We ran HSE06 on NaSr2(SO4)(SeO4)(OH) (space group P3121, No. 152) and found that its calculated minimum vertical gap between the valence and conduction bands is 5.29 eV.
We ran HSE06 on InGa2N3 (space group Cmc21) and found that its calculated minimum vertical gap between the valence and conduction bands is 2.21 eV.
We ran HSE06 on AgSbOS (space group P21, No. 4) and found that its calculated minimum vertical gap between the valence and conduction bands is 1.98 eV, its calculated band gap with SOC is 1.39 eV and its calculated lowest direct energy gap with spin–orbit effects is 1.95 eV.
We ran HSE06 on K2MnAuBr6 (space group I4/m, No. 87) and found that its calculated minimum vertical gap between the valence and conduction bands is 1.11 eV and its calculated band gap with SOC is 0.94 eV.
When La2ZnO4 (space group Pnma, No. 62) is calculated with r²SCAN, the calculated minimum vertical gap between the valence and conduction bands is 3.33 eV.
When Cr2RhWO8 (space group Cmmm, No. 65) is calculated with r²SCAN+U, the calculated minimum vertical gap between the valence and conduction bands is 0.56 eV and the calculated band gap with SOC is 0.53 eV.
We ran HSE06 on calcium hafnate (space group R-3c, No. 167) and found that its calculated minimum vertical gap between the valence and conduction bands is 5.86 eV, its calculated band gap with SOC is 5.82 eV and its calculated lowest direct energy gap with spin–orbit effects is 5.82 eV.
When Y2Sc4Te9 (space group P-3c1, No. 165) is calculated with HSE06, the calculated minimum vertical gap between the valence and conduction bands is 1.38 eV, the calculated band gap with SOC is 1.02 eV and the calculated lowest direct energy gap with spin–orbit effects is 1.10 eV.
When Fr3Sb (space group P63/mmc, No. 194) is calculated with HSE06, the calculated minimum vertical gap between the valence and conduction bands is 0.30 eV, the calculated band gap with SOC is 0.07 eV and the calculated lowest direct energy gap with spin–orbit effects is 0.15 eV.
We ran r²SCAN+rVV10 on Ag2SnTeSe2 (space group Cmc21) and found that its calculated minimum vertical gap between the valence and conduction bands is 0.24 eV and its calculated band gap with SOC is 0.15 eV.
We ran HSE06 on BaPbV2O7 (space group Pc) and found that its calculated minimum vertical gap between the valence and conduction bands is 4.48 eV.
When ZnAlAsSe (space group Pmm2, No. 25) is calculated with r²SCAN, the calculated minimum vertical gap between the valence and conduction bands is 1.54 eV.